Simulation summary

BiAs₂InSe₂Te₄ (Pm), biaxially strained by +1.5% in the (001) plane; r²SCAN+rVV10; energy relative to the unstrained cell 2.857 meV/atom; mean in-plane stress, positive in tension 1.027 GPa